Task: estimate the r2SCAN meta-GGA result for ScZr2Ga2 in P4/mbm.
Answer: unsigned quadrupole coupling constant (QCC) of Zr 23.5 MHz, highest NQR transition frequency for Zr 7.03 MHz, electric field gradient Vzz at Ga -2.61 ×10²¹ V/m², η of the EFG at Ga 0.53, unsigned quadrupole coupling constant (QCC) of Ga 10.8 MHz and highest NQR transition frequency for Ga 5.65 MHz

Q: What does r²SCAN+rVV10 shifted to the HSE06 gap give for tetragonal HgTlAt in P4/nmm?
A: The computed absorption threshold measured from the band-gap energy is 1.18 eV, the absorption threshold for vertical transitions at α = 10 μm⁻¹ is 2.15 eV, the 589 nm absorption coefficient due to k-conserving transitions is 7.9 per μm and the η_max of an ideal 0.5 μm thick solar cell (direct transitions only) is 6.1 %.

Task: estimate the r²SCAN+rVV10 result for BeGaAlSbAsTe in P3m1.
Answer: rigidity modulus 39 GPa and tensile modulus 98 GPa

Task: estimate the r²SCAN+rVV10 result for InGaGeF6 in P3m1.
Answer: E above hull 180 meV atom⁻¹, E_coh 4.07 eV per atom and mass per unit volume 4.20 g/cm3

Q: What does r²SCAN+rVV10 give for monoclinic Y5PSe5 in C2/m?
A: The yttrium 4d occupation number per atom is 2.0, the phosphorus 3p occupation number per atom is 4.0, the centroid of the occupied P 3p PDOS (EF = 0) is -3.47 eV, the selenium 4p occupation number per atom is 4.7 and the centroid of the occupied Se 4p PDOS (EF = 0) is -4.23 eV.

Task: estimate the r²SCAN+rVV10 result for monoclinic ScGeTe3 in P2_1/m.
Answer: elastic stiffness C46 -0.9 GPa

Q: What does r²SCAN+rVV10 give for Sb2Se in C2/m?
A: The ε″ (interband, 0.5 eV) is 51, the ε″ (interband, 0.75 eV) is 45, the ε″ (interband, 1 eV) is 46, the ε″ (interband, 1.25 eV) is 54, the ε″ (interband, 1.5 eV) is 34 and the ε″ (interband, 2 eV) is 28.

Task: estimate the rSCAN result for tetragonal Cs3KS2 in P-4m2.
Answer: conduction-band effective mass 0.36 m_0

Task: estimate the HSE06 hybrid DFT result for rhombohedral Ca2CeWO6 in R-3.
Answer: computed band-gap energy 1.3 eV

Q: What does GGA-PBEsol give for monoclinic Fe2Cr3O12 in P2_1/c (at the lattice parameters of Fe2Se3O12) (remark: without LO-TO splitting)?
A: The highest Γ-point phonon frequency is 988 cm^-1.

Q: What does r2SCAN meta-GGA give for orthorhombic Hf2AlN in Immm?
A: The density of states within about 0.2 eV of the Fermi energy is 0.494 states/eV per atom and the average Fermi velocity is 4.516 10⁵ m/s.

Q: What does r²SCAN+U give for cubic CaCu3Ga2Ta2O12 in Pn-3?
A: The E above hull is 35 meV atom⁻¹, the mass per unit volume is 7.39 g/cm3 and the E_form (SOC) is -2.277 eV per atom.

Task: estimate the HSE06 + SOC result for orthorhombic SrZnHf2N4 in Cmcm.
Answer: Seebeck coefficient α at 900 K without doping -446 μV/K

Task: estimate the HSE06 hybrid DFT result for hexagonal Na3BSe3 in P6_3/m.
Answer: computed band-gap energy 3.3 eV

Task: estimate the r2SCAN meta-GGA result for Rh substituting for Sn in NiAs-type SnCu in P63/mmc (1 in 16) (remark: doubtful).
Answer: substitution energy 1.2 eV

Task: estimate the r²SCAN-L result for tetragonal Ru4Rh5 in I4/mmm.
Answer: density of states within about 0.2 eV of the Fermi energy 0.961 states/eV per atom

Q: What does r²SCAN+rVV10 give for a film of hexagonal MoN(11-20) on rhombohedral MgB9N(0001) (remark: this method failed a lab check: work of separation)?
A: The work of separation is 3.39 J/m^2.

Q: What does r²SCAN+rVV10 give for 4H-NbSe2 in P-6m2?
A: The first-neighbor distance r(Nb–Se) is 2.60 angstrom.

Task: estimate the r²SCAN+rVV10 result for orthorhombic Nd4N2Te3 in Pnma.
Answer: average frequency weighted by the Nd partial VDOS 119 cm^-1, average frequency weighted by the N partial VDOS 455 cm^-1 and average frequency weighted by the Te partial VDOS 95 cm^-1

Task: estimate the r2SCAN meta-GGA result for monoclinic Ba7Au4Zn in Cm.
Answer: first-neighbor distance r(Ba–Au) 3.24 angstrom and first-neighbor distance r(Ba–Zn) 3.36 angstrom

Q: What does DFT-LDA give for stibnite Sb2S3 in Pnma?
A: The conduction-band effective mass is 0.40 m_0.

Q: What does r2SCAN meta-GGA give for monoclinic HfH2S2 in C2/m (at the lattice parameters of HfH2Se2) (remark: doubtful)?
A: The conduction-band effective mass is 0.75 m_0.

Q: What does r²SCAN+rVV10 give for a (0001)-oriented trigonal Bi2Sn2S5 surface in P-3m1?
A: The E_vac − E_VBM is 5.8 eV.

Q: What does r²SCAN+rVV10 give for triclinic C36H30Cl4O2P2Ti in P-1?
A: The electric field gradient Vzz at O is 10.2 ×10²¹ V/m², the η of the EFG at O is 0.01, the unsigned quadrupole coupling constant (QCC) of O is 6.31 MHz and the highest NQR transition frequency for O is 1.89 MHz.

Task: estimate the rev-vdW-DF2 result for monoclinic SnSH2 in Cm (at the lattice parameters of GeSH2) (remark: without LO-TO splitting).
Answer: highest Γ-point phonon frequency 4243 cm^-1

Q: What does r2SCAN meta-GGA give for hexagonal Ti5Sn3N in P6_3/mcm?
A: The density of states at the Fermi level with spin-orbit coupling is 0.70 per eV per atom.

Task: estimate the MACE-MPA-0 (machine-learned potential) result for orthorhombic MoIrCo2 in Amm2.
Answer: atomic volume 13 Å³ per atom

Q: What does r2SCAN meta-GGA give for tetragonal KLaFe2O6 in P4/mmm (remark: doubtful)?
A: The spin polarization near the Fermi level is 11.27 %.

Q: What does r2SCAN meta-GGA give for tetragonal LiFeS2 in I4_1/amd?
A: The magnetization M is 0.8 μB per atom.

Q: What does DFT-LDA give for tetragonal CoPtNi3Al3 in P4mm?
A: The density of states within about 0.2 eV of the Fermi energy is 0.613 states/eV per atom.

Q: What does r²SCAN+rVV10 with HSE06 band edges give for the cubic BAs(111)B/4H-CdBr2(0001) [4H polytype] heterojunction?
A: The valence band offset ΔEv (positive if lower in CdBr2) is 2.32 eV and the conduction band offset ΔEc (positive if lower in CdBr2) is 0.191 eV.

Q: What does r²SCAN+rVV10 give for monoclinic Cs3Rb2TlBr6 in C2/m?
A: The electric field gradient Vzz at Rb is 1.20 ×10²¹ V/m², the η of the EFG at Rb is 0.19, the unsigned quadrupole coupling constant (QCC) of Rb is 3.88 MHz, the highest NQR transition frequency for Rb is 1.95 MHz, the electric field gradient Vzz at Tl is 1.89 ×10²¹ V/m² and the η of the EFG at Tl is 0.14.